Computed values

According to r²SCAN, rhombohedral In₃Ga₄P₃As₄ in R3m has a lattice constant a of 4.076 Å, a lattice constant c of 70.27 Å, a density of 5.007 g/cm³ and a mean distance to the nearest neighbour of 2.469 Å. According to r²SCAN and HSE06, trigonal Li₃CeSb₂ in P-3m1 has an electronic permittivity of 12.4, an ionic permittivity of 12.1, a refractive index of 3.53, a birefringence of 0.032, a reflectance below the gap of 0.312 and an electronic polarisability of 25.9 Å³ per formula unit. At the r²SCAN level, Ag2In2SiS6 in Cc (remark: signs depend on the cell's orientation) shows a piezoelectric strain coefficient (d31) of 0.0 pC/N, a piezoelectric strain coefficient (d32) of 5.0 pC/N, a piezoelectric strain coefficient (d33) of -7.5 pC/N and a piezoelectric strain coefficient (d35) of -8.0 pC/N. According to r²SCAN, La4InGa3 in R-3m has a reflectance (450 nm) of 60 %, a reflectance (550 nm) of 65 %, a reflectance (633 nm) of 59 % and a reflectance (650 nm) of 59 %. At the HSE06 level, tetragonal Cu₂InBS₄ in I-4 shows a calculated band gap of 2.44 eV. At the r²SCAN+U shifted to the HSE06 gap level, triclinic Cu₃MnV₄O₁₄ in P1 shows a calculated onset above band gap of 0.00 eV, an onset of direct absorption at 10 per μm of 2.12 eV, a direct absorption at 589 nm of 0.00 per μm and an efficiency of an ideal solar cell 0.5 μm thick by direct absorption of 15.0 %. According to r²SCAN+rVV10 shifted to the HSE06 gap, Ag6BrCl5 in P3m1 has a calculated onset above band gap of 0.10 eV, an onset of direct absorption at 10 per μm of 4.53 eV, a direct absorption at 589 nm of 0.00 per μm and an efficiency of an ideal solar cell 0.5 μm thick by direct absorption of 11.1 %. At the r²SCAN+rVV10 level, tetragonal Cs₅HBr₄ in I4/mmm shows a distance to the next valence band of 1.93 eV. According to r²SCAN, the 193Ir Mössbauer spectrum of La2Ir4CuAs3 in P-4m2 has a mean isomer shift against Ir metal of -0.41 mm/s. At the PBEsol+DMFT at 600 K with J = 0.7 eV and a fixed double counting, paramagnetic level, TiMnGe in P-62m (j: 0.7, double counting: fixed, kelvin: 600) shows a paramagnet's gap by DMFT of 0.0 eV, a mass enhancement by DMFT of 3.00, an electronic heat capacity coefficient γ by DMFT, per formula unit of 22.2 mJ/(mol K²), a paramagnet's largest lasting local moment along one axis by DMFT of 1.70 μB and a largest instantaneous local moment along one axis by DMFT of 2.56 μB. According to r²SCAN+rVV10, tetragonal Ba₂NiIrSi₂ in P-4m2 has an electrons per atom (filled shells, Ba 5p) of 6.0, a band centre from the Fermi level (filled shells, Ba 5p) of -14.05 eV, an electrons per atom (filled shells, Ni 3d) of 8.9, a band centre from the Fermi level (filled shells, Ni 3d) of -2.50 eV, an electrons per atom (filled shells, Ir 5d) of 8.2 and a band centre from the Fermi level (filled shells, Ir 5d) of -3.75 eV. At the PBEsol level, orthorhombic ordered Cs₀.₅Rb₀.₅NaTiO₃ in Amm2 (+3.6% [100] uniaxial strain) shows an energy relative to the unstrained cell of 11.60 meV/atom and a uniaxial stress, positive in tension of 6.769 GPa. At the r²SCAN with HSE06 band edges level, Li-site Pm (PmLi) in β-trilithium phosphate (position 2a, x/a = 0, y/b = 0.16, z/c = 0) (remark: further charges may be stable) shows a zero phonon line (hole capture at charge 0) of 4.92 eV, a relaxation energy (hole capture at charge 0) of 2.48 eV, a mean phonon energy (hole capture at charge 0) of 51 meV, a classical barrier to nonradiative capture (hole capture at charge 0) of 0.60 eV, an emission peak if radiative (hole capture at charge 0) of 2.45 eV and an emission width at 300 K (hole capture at charge 0) of 0.96 eV. According to HSE06 + SOC, electrons in β-K2Te2 in P63/mmc has a Seebeck coefficient at 600 K (doping 1e+18 per cm³) of -486 μV/K, a Seebeck coefficient at 600 K (doping 1e+19 per cm³) of -292 μV/K and a Seebeck coefficient at 600 K (doping 1e+20 per cm³) of -123 μV/K. According to r²SCAN+rVV10 with HSE06 band edges, the lithium oxide (111) [Fm-3m]/titanium cobalt antimonide (110) [F-43m] heterointerface has a valence offset (film less substrate) of -2.82 eV and a conduction offset (film less substrate) of 2.45 eV. At the r²SCAN+rVV10 level, Y4AuAsTe2 in P2/m shows a nearest neighbours (Y–As) of 2.88 Å, a nearest neighbours (Y–Au) of 2.89 Å and a nearest neighbours (Y–Te) of 3.10 Å.